First-principles data

Within PET-OMat-S (machine-learned potential), rammelsbergite (nickel diarsenide) (space group Pnnm) is found to have a cell volume V (6 atoms) of 99.38 Å³ and a volume per atom of 16.56 Å³. SrLaAuGe (space group F-43m) was studied in r2SCAN, where its cell volume V (16 atoms) equals 436.2 Å³. Within r2SCAN, Be2PN3 (space group Cmc21) is found to have a cell volume V of 187.4 Å³ and a number of formula units Z of 4. Within r2SCAN, ZnBe4O5 (space group I-4) is found to have a cell volume V (20 atoms) of 153.4 Å³. Ni5Mn2Sb (space group I4/mmm) was studied in r2SCAN, where its cell volume V (16 atoms) equals 195.5 Å³ and its volume per atom equals 12.22 Å³. CoCu4 (space group C2/m) was studied in MEAM (force field), where its cell volume V equals 117.6 Å³ and its number of formula units Z equals 2. Within PBE+U, Eu6O4Cl3Br (space group Pmn21) is found to have a cell volume V of 732.5 Å³ and a number of formula units Z of 2. TiO2 (space group P3221) was studied in PBEsol, where its cell volume V (Z = 3) equals 177.3 Å³ and its volume per atom equals 19.70 Å³. Within SG4, YCu2GeAs (space group I4mm) is found to have a cell volume V (10 atoms) of 165.7 Å³. Within PET-OMAD-S (machine-learned potential), Cs2Ca2Cl5Br (space group Cmmm) is found to have a cell volume V of 629.5 Å³ and a number of atoms in the cell of 20. Within PBE, ScGa2AlO6 (space group R3) is found to have a cell volume V (hexagonal axes) of 305.2 Å³ and a number of atoms in the cell of 30. Within LDA, tantalum heminitride (space group P63/mmc) is found to have a cell volume V of 78.12 Å³ and a number of formula units Z of 2. Within r2SCAN, SrAg4Cd (space group P-6m2) is found to have a cell volume V of 133.6 Å³ and a number of formula units Z of 1. Within r2SCAN+rVV10, NaTlB2S6 (space group P1) is found to have a cell volume V of 208.8 Å³ and a number of formula units Z of 1. SnP2S6 (space group R3) was studied in PBE+D3, where its cell volume V (hexagonal axes) equals 597.2 Å³ and its number of formula units Z equals 3. Within LDA, Zr2SSeTe2 (space group P3m1) is found to have a cell volume V of 150.5 Å³ and a number of formula units Z of 1. Within PBEsol, Mo2Ru3Al (space group Cmmm) is found to have a cell volume V of 167.9 Å³, a number of atoms in the cell of 12 and a volume per atom of 13.99 Å³. Within r2SCAN, Ta2Nb (space group Fmmm) is found to have a cell volume V (Z = 4) of 216.5 Å³ and a volume per atom of 18.04 Å³. BaPd2SnAs (space group P21/m) was studied in r2SCAN, where its cell volume V equals 225.7 Å³ and its number of atoms in the cell equals 10. Within PET-OMat-S (machine-learned potential), HfAu2 (space group I4/mmm) is found to have a cell volume V of 112.0 Å³ and a number of atoms in the cell of 6. MgZnSe2 (space group P-6m2) was studied in PET-MAD-S 1.6+D3(BJ) (machine-learned potential), where its cell volume V equals 91.82 Å³ and its number of atoms in the cell equals 4. Cs2CrVF6 (space group I4/mmm) was studied in r2SCAN, where its cell volume V equals 326.2 Å³ and its number of atoms in the cell equals 20. Within r2SCAN+rVV10, CsCrF5 (space group Pnma) is found to have a cell volume V of 457.2 Å³ and a number of atoms in the cell of 28. ZrAl2Si (space group Pmma) was studied in r2SCAN, where its cell volume V (Z = 2) equals 137.0 Å³ and its volume per atom equals 17.12 Å³. Within LDA, CSi3 (space group Pmmn) is found to have a cell volume V (Z = 2) of 114.6 Å³. Zr4AsP3 (space group P-6m2) was studied in r2SCAN, where its cell volume V equals 152.7 Å³ and its number of formula units Z equals 1. Within r2SCAN, CaNi2Si4 (space group I4/mmm) is found to have a cell volume V (14 atoms) of 251.3 Å³. AlSbO4 (space group Cmmm) was studied in PBE, where its cell volume V equals 127.0 Å³ and its number of formula units Z equals 2. Within r2SCAN, Zr2MnCo2Ga (space group R-3m) is found to have a cell volume V (hexagonal axes, 54 atoms) of 823.0 Å³. Within PBEsol, Ta4Nb4MnFe (space group Cmmm) (remark: doubtful: it relaxed to a cell whose proportions differ from the given one's by over 8%) is found to have a cell volume V of 320.2 Å³ and a number of atoms in the cell of 20. rocksalt tin monoarsenide was studied in optB88-vdW, where its cell volume V equals 204.1 Å³ and its number of formula units Z equals 4. TaSnS3Te (space group P3m1) was studied in optB88-vdW, where its cell volume V (Z = 1) equals 141.6 Å³.